First-principles data

MS-B86bl gives tetragonal Y₂RuNi in P4/mmm, tetragonal a unit-cell volume of 77.98 Å³ and a number of formula units Z of 1.
PBE predicts that K2O2 in Cmce has a unit-cell volume of 315.4 Å³ and a number of formula units Z of 4.
PBEsol predicts that tetragonal ZrPtSiP in P4/nmm, tetragonal has a unit-cell volume (8 atoms) of 127.4 Å³.
PET-MAD-S 1.6 (machine-learned potential) gives B1 zirconium monocarbide a unit-cell volume (Z = 4) of 105.4 Å³.
r2SCAN predicts that tetragonal ScRu₂Si₂ in I4/mmm, tetragonal has a unit-cell volume of 156.7 Å³, a number of formula units Z of 2 and a volume per atom of 15.67 Å³.
r2SCAN gives Ag7PSe6 in P213 a unit-cell volume (Z = 4) of 1271 Å³.
MACE-MPA-0 (machine-learned potential) predicts that A15 Zr3Sn in Pm-3n has a unit-cell volume of 175.2 Å³ and a number of atoms in the cell of 8.
PBEsol gives hexagonal ZrBeC in P-6m2, hexagonal a unit-cell volume of 30.54 Å³, a number of atoms in the cell of 3 and a volume per atom of 10.18 Å³.
r2SCAN gives GeSi2N4 in Fd-3m a unit-cell volume of 491.1 Å³ and a number of atoms in the cell of 56.
PBEsol predicts that tetragonal LaTiSnO₆ in I-4, tetragonal has a unit-cell volume of 241.8 Å³, a number of formula units Z of 2 and a volume per atom of 13.44 Å³.
r2SCAN gives orthorhombic dicobalt phosphide a unit-cell volume (12 atoms) of 127.6 Å³.
r2SCAN gives cubic K₃TeO₄F in P-43m, cubic a unit-cell volume (Z = 1) of 181.4 Å³ and a volume per atom of 20.16 Å³.
r2SCAN predicts that RuO2 in P42/mnm has a unit-cell volume (6 atoms) of 62.88 Å³.
SevenNet-0 (machine-learned potential) gives monoclinic Na₂Cu₂TeO₆ in C2/m, monoclinic a unit-cell volume of 284.6 Å³, a number of formula units Z of 2 and a volume per atom of 12.94 Å³.
r2SCAN gives orthorhombic La₄FeIn in Immm, orthorhombic a unit-cell volume of 729.6 Å³, a number of formula units Z of 4 and a volume per atom of 30.40 Å³.
LDA gives tetragonal NaGaTe₂ in I4/mcm, tetragonal a unit-cell volume of 424.5 Å³ and a number of formula units Z of 4.
r2SCAN gives VF2 in P42/mnm a unit-cell volume of 74.28 Å³ and a number of atoms in the cell of 6.
PET-OMat-S (machine-learned potential) predicts that W5MoN6 in P-6m2 has a unit-cell volume (12 atoms) of 124.1 Å³ and a volume per atom of 10.34 Å³.
r2SCAN+SOC gives rhombohedral SrCa₃Pb₆Ga₂ in R3m, rhombohedral a unit-cell volume (hexagonal axes) of 1074 Å³ and a number of formula units Z of 3.
r2SCAN+D3(BJ) predicts that monoclinic indium(III) bromide (InBr₃) in C2/m, monoclinic has a unit-cell volume of 500.7 Å³ and a number of atoms in the cell of 16.
LDA gives Rb2HgF5 in P4/mmm a unit-cell volume of 146.4 Å³ and a number of formula units Z of 1.
SevenNet-0 (machine-learned potential) predicts that orthorhombic K₃F₂Br in Immm, orthorhombic has a unit-cell volume of 318.5 Å³ and a number of formula units Z of 2.
r2SCAN gives cubic Zr₄Rh₅Sn₄ in P-43m, cubic a unit-cell volume (13 atoms) of 257.7 Å³.
r2SCAN predicts that trigonal K₃DyF₆ in P3m1, trigonal has a unit-cell volume (10 atoms) of 208.0 Å³.
r2SCAN predicts that monoclinic Cu₆GaAl₃ in P2₁/m, monoclinic has a unit-cell volume of 252.8 Å³, a number of formula units Z of 2 and a volume per atom of 12.64 Å³.
PBE predicts that strontianite (strontium carbonate) in Pnma, orthorhombic has a unit-cell volume of 269.6 Å³, a number of formula units Z of 4 and a volume per atom of 13.48 Å³.
r2SCAN gives monoclinic K₄InI₄Br in Cm, monoclinic a unit-cell volume (20 atoms) of 852.8 Å³.
MACE-MPA-0 (machine-learned potential) predicts that tetragonal Nb₃B₂ in P4/mbm, tetragonal has a unit-cell volume of 128.1 Å³, a number of atoms in the cell of 10 and a volume per atom of 12.81 Å³.
PBEsol gives monoclinic LiGe₂P₃ in Cm, monoclinic (remark: doubtful: it relaxed to a cell whose proportions differ from the given one's by over 8%) a unit-cell volume (24 atoms) of 476.7 Å³.
r2SCAN predicts that trigonal BaNbAs₂O₈ in P-3m1, trigonal has a unit-cell volume of 193.7 Å³, a number of formula units Z of 1 and a volume per atom of 16.14 Å³.
MACE-MPA-0 (machine-learned potential) gives orthorhombic Co₂NiCu in Imm2, orthorhombic a unit-cell volume of 89.41 Å³, a number of atoms in the cell of 8 and a volume per atom of 11.18 Å³.
r2SCAN predicts that orthorhombic Ir₆Cu₃Mg₂Zn in Cmm2, orthorhombic has a unit-cell volume of 336.9 Å³ and a number of formula units Z of 2.